In2PAs (P3m1) by SevenNet-0 (machine-learned potential) → volume of the unit cell (8 atoms) 222.7 Å³, volume per atom 27.84 Å³
half-Heusler YNiSb by r²SCAN → volume of the unit cell (12 atoms) 253.7 Å³, volume per atom 21.14 Å³
FeRuSi$_{2}$ (Pmma) by r²SCAN → volume of the unit cell 90.80 Å³, number of atoms in the cell 8
MgSnSb (P2$_{1}$/m) by r2SCAN+rVV10 → volume of the unit cell 163.1 Å³, number of formula units Z 2, volume per atom 27.18 Å³
YNiHgSn$_{2}$ (I$\bar{4}$m2) by SevenNet-l3i5 (machine-learned potential) → volume of the unit cell (10 atoms) 231.5 Å³
Y$_{2}$TeSe$_{2}$ (C2/m) by LDA → volume of the unit cell 574.2 Å³, number of atoms in the cell 20, volume per atom 28.71 Å³
Ni$_{3}$Te$_{4}$ (C2/m) by PET-OMat-S (machine-learned potential) → volume of the unit cell 286.0 Å³, number of atoms in the cell 14
CaZrO (P4/nmm) by r²SCAN → volume of the unit cell (78 atoms) 1328 Å³
CsRb$_{2}$Na$_{3}$P$_{2}$ (R$\bar{3}$m) by revTPSS → volume of the unit cell (hexagonal axes, 24 atoms) 882.5 Å³, volume per atom 36.77 Å³
Bi-V by GGA-PBE → volume of the unit cell 64.14 Å³, number of atoms in the cell 2
Ni$_{3}$InH (Pm$\bar{3}$m) by r²SCAN → volume of the unit cell 51.85 Å³, number of atoms in the cell 5, volume per atom 10.37 Å³
AgInZrF$_{8}$ (P$\bar{1}$) by HSE → volume of the unit cell (22 atoms) 272.6 Å³, volume per atom 12.39 Å³
HgZn$_{3}$S$_{3}$Te (P3m1) by LDA → volume of the unit cell 180.2 Å³, number of formula units Z 1, volume per atom 22.53 Å³
Ti$_{4}$SiSn (C2/m) by r²SCAN → volume of the unit cell 201.5 Å³, number of atoms in the cell 12, volume per atom 16.79 Å³
Mn$_{9}$Cu$_{2}$Al$_{5}$ (P4/mmm) by r²SCAN → volume of the unit cell (Z = 1) 217.1 Å³
Al$_{7}$P$_{2}$N$_{3}$Sb$_{2}$ (R3m) by GGA-PBEsol → volume of the unit cell (hexagonal axes, 42 atoms) 688.5 Å³, volume per atom 16.39 Å³
Cs$_{3}$SF (Pm$\bar{3}$m) by GGA-PBE → volume of the unit cell (5 atoms) 187.5 Å³, volume per atom 37.51 Å³
BaAg$_{2}$SiSe$_{4}$ (I$\bar{4}$2m) by r2SCAN+rVV10 → volume of the unit cell 411.2 Å³, number of atoms in the cell 16
Ta2O5 (Pmmn) by GGA-PBEsol → volume of the unit cell (14 atoms) 192.9 Å³, volume per atom 13.78 Å³
Ga$_{2}$BiSbO$_{8}$ (Cmmm) by SevenNet-0 (machine-learned potential) → volume of the unit cell 283.2 Å³, number of atoms in the cell 24
CuCd$_{4}$O$_{5}$ (P2$_{1}$/c) by r2SCAN+U → volume of the unit cell 247.4 Å³, number of formula units Z 2
A15 V$_{3}$Sn by PET-OMAD-S (machine-learned potential) → volume of the unit cell 117.5 Å³, number of atoms in the cell 8
TaNbMo$_{2}$ (P4/mmm) by rev-vdW-DF2 → volume of the unit cell 66.32 Å³, number of atoms in the cell 4, volume per atom 16.58 Å³
Cd2Mg2HgZnS6 (Cm) by SevenNet-0 (machine-learned potential) → volume of the unit cell (Z = 2) 582.5 Å³